Simulation summary

r²SCAN predicts that hexagonal U₃TiGe₅ in P6₃/mcm has a ρ × λ (worst axis) of 34.9 ×10⁻¹⁶ Ω m² and a degree of spin polarization of the current of -13 %. r²SCAN gives tetragonal Ti₄Pd₄Au in I4/mmm a ρ × λ (worst axis) of 16.7 ×10⁻¹⁶ Ω m² and a degree of spin polarization of the current of 11 %. r²SCAN gives Na3Mn2PuS6 in C2/m a ρ × λ (worst axis) of 287 ×10⁻¹⁶ Ω m² and a degree of spin polarization of the current of 100 %. r²SCAN predicts that tetragonal Y₂CuAu₃Ge₄ in P-4m2 has a ρ × λ (worst axis) of 58.6 ×10⁻¹⁶ Ω m². r²SCAN gives tetragonal TaNi₉Ge₂ in P4/mmm a ρ × λ (worst axis) of 70.5 ×10⁻¹⁶ Ω m². r²SCAN predicts that Mg6Ga3Sn in P21/c has a ρ × λ (worst axis) of 41.9 ×10⁻¹⁶ Ω m². r²SCAN gives monoclinic Fe₂VSe₄ in C2/m a ρ × λ (worst axis) of 383 ×10⁻¹⁶ Ω m². r²SCAN predicts that tetragonal LaPtIn₃ in I4mm has a ρ × λ (worst axis) of 18.7 ×10⁻¹⁶ Ω m². r²SCAN gives hexagonal AuZn₃ in P6₃/mmc a ρ × λ (worst axis) of 9.92 ×10⁻¹⁶ Ω m². r²SCAN predicts that tetragonal Cu₅ZnAl₄ in P4/mmm has a ρ × λ (worst axis) of 14.0 ×10⁻¹⁶ Ω m². r²SCAN gives tetragonal Ti₅InGa₄ in P4/mmm a ρ × λ (worst axis) of 43.2 ×10⁻¹⁶ Ω m². r²SCAN predicts that Chevrel-phase PrMo₆S₈ has a ρ × λ (worst axis) of 86.5 ×10⁻¹⁶ Ω m². r2SCAN+rVV10 predicts that trigonal LiAgRuBr₆ in P-31c has a ρ × λ (worst axis) of 268 ×10⁻¹⁶ Ω m². r²SCAN gives orthorhombic La₂Ni₂Ge in Immm a ρ × λ (worst axis) of 35.1 ×10⁻¹⁶ Ω m². r²SCAN predicts that hexagonal Sc₄AuC₂S in P-6m2 has a ρ × λ (worst axis) of 165 ×10⁻¹⁶ Ω m² and a degree of spin polarization of the current of 6 %. r²SCAN predicts that tetragonal Pd₆GeSb in P4/mmm has a ρ × λ (worst axis) of 20.8 ×10⁻¹⁶ Ω m². r²SCAN predicts that hexagonal YSi₂ has a ρ × λ (worst axis) of 12.7 ×10⁻¹⁶ Ω m². r²SCAN predicts that CaPtCd2 in Pnma has a ρ × λ (worst axis) of 20.8 ×10⁻¹⁶ Ω m². r²SCAN predicts that monoclinic Mo₄Cr₂Al₃C₃ in C2/c has a ρ × λ (worst axis) of 29.8 ×10⁻¹⁶ Ω m² and a degree of spin polarization of the current of -56 %. r²SCAN predicts that tetragonal CaPd₂Zn₂ in I4/mmm has a ρ × λ (worst axis) of 19.7 ×10⁻¹⁶ Ω m². r2SCAN+rVV10 gives orthorhombic Cs₆PtCl₂ in Pnnm a ρ × λ (worst axis) of 672 ×10⁻¹⁶ Ω m². r²SCAN predicts that trigonal Ti₃NbAu₂C₂ in P3m1 has a ρ × λ (worst axis) of 17.5 ×10⁻¹⁶ Ω m². r²SCAN gives orthorhombic Fe₄Ni₃Pd in Pmma a ρ × λ (worst axis) of 12.4 ×10⁻¹⁶ Ω m² and a degree of spin polarization of the current of 68 %. r²SCAN gives trigonal CrFe₂ in P-3m1 a ρ × λ (worst axis) of 8.79 ×10⁻¹⁶ Ω m² and a degree of spin polarization of the current of 5 %. r²SCAN predicts that Sc2MgCo9 in R-3m has a ρ × λ (worst axis) of 18.2 ×10⁻¹⁶ Ω m² and a degree of spin polarization of the current of 64 %. r²SCAN gives VAgZn2 in P4/mmm a ρ × λ (worst axis) of 44.7 ×10⁻¹⁶ Ω m². r²SCAN predicts that rhombohedral Sc₂MgRh₄In in R-3m has a ρ × λ (worst axis) of 16.8 ×10⁻¹⁶ Ω m². r²SCAN gives orthorhombic Sc₂PtAu in Pmc2₁ a ρ × λ (worst axis) of 23.9 ×10⁻¹⁶ Ω m². r²SCAN gives rhombohedral PdPt₄Zn₂ in R-3m a ρ × λ (worst axis) of 30.1 ×10⁻¹⁶ Ω m². r2SCAN+rVV10 predicts that tetragonal Ca₂SnBi₄ in I4/mmm has a ρ × λ (worst axis) of 23.6 ×10⁻¹⁶ Ω m². r²SCAN predicts that orthorhombic Ba₂SrCa₇ in Cmmm has a ρ × λ (worst axis) of 288 ×10⁻¹⁶ Ω m² and a degree of spin polarization of the current of -14 %. r²SCAN predicts that La2RhAgZn4 in Amm2 has a ρ × λ (worst axis) of 22.4 ×10⁻¹⁶ Ω m².